Computed values

Cu2B2SeS3 (C2), substitutional N on the S site (NS), 2b position, fractional coordinates 0, 0.72, 0.5, optimal growth conditions for forming the defect / r2SCAN with HSE06 band edges / energy of defect formation with the Fermi level at the gap centre 2.07 eV
KBaBi (Pnma) / optB88-vdW / ΔE_f -0.80 eV/atom
TaMoN(100) surface (P4/nmm), a half layer of TaMoN termination above TaMoN / DFT-r2SCAN / direction-averaged surface stress (tensile positive) 3.3 N/m
Zr3Pt (Cmcm) / DFT-PBEsol / compression modulus 120 GPa
AgGaP2Se6 (P-31c), Ga vacancy / r2SCAN+rVV10 with HSE06 band edges (remark: further charges may be stable) / unpaired electron number in the q = -1 state 2 / unpaired electron number in the q = -2 state 1
Fe3AlSi2 (P-3m1) / DFT-r2SCAN / density 6.63 g cm⁻³ / formation energy with respect to competing phases 6 meV per atom / cohesive energy E_c 4.77 eV/atom / DOS(E_F) 0.51 per eV per atom
amorphous Zr2Al2O7 / r2SCAN+rVV10 (remark: a learned potential made the glass; this method failed its lab check; its conductivities tend to be low) / κ at 300 K in the Allen-Feldman model 1.12 W/m·K / D_th at 300 K 0.446 mm²/s
GaAl3PAs3 (P3m1), neutral Cu interstitial (Cu_i), 32-site supercell / DFT-HSE06 / calculated largest energy gap near the Fermi level 0.992 eV / calculated E_gap (HOMO-LUMO) 0.000 eV
MgAg2Cu(110) surface (Fm-3m), d_slab = 6.7 Å / HSE12s (remark: doubtful) / mean density of states in a window of roughly ±0.2 eV centred on E_F 0.342 states/eV per atom
Ce2O(PO4)2 (Cmce) / DFT-r2SCAN / magnetic moment 0.00 μB per atom
Tl3CeSc2S6 (C2/m) / r2SCAN+rVV10 / E above hull 20 meV per atom / cohesive energy E_c 4.80 eV/atom / density 5.82 g cm⁻³ / energy of formation including the spin-orbit interaction -1.572 eV/atom
Rb2Th(BO3)2 (R-3m) / DFT-r2SCAN / Rb 4p orbital occupancy per atom 6.0 / DOS-weighted average of E − E_VBM over occupied Rb 4p states -9.44 eV / Th 6d orbital occupancy per atom 1.5 / DOS-weighted average of E − E_VBM over occupied Th 6d states -3.47 eV / Th 5f orbital occupancy per atom 0.7 / DOS-weighted average of E − E_VBM over occupied Th 5f states -2.26 eV
Hg5Se (C2/m) / r2SCAN+rVV10 / G 7 GPa / Young's modulus 20 GPa
HgInUCl6 (P-31c) / r2SCAN+rVV10 / electron effective mass m_n* (density of states) 15 m0 / conduction band effective density of states N_c at 300 K 1.5e+21 cm⁻³ / splitting between the lowest CB and the next like-spin CB 0.00 eV / hole mass 4.8 m0 / valence-band density-of-states effective mass 4.1 m0 / 300 K effective density of valence-band states N_V 2.1e+20 cm⁻³
CsLi2TaSe4 (Ama2) / r2SCAN+rVV10 / ΔE_f -1.26 eV/atom
Mg3ScS4 (I4/mmm) / DFT-HSE06 / largest absolute integrated magnetization in any Sc atomic sphere 0.38 μ_B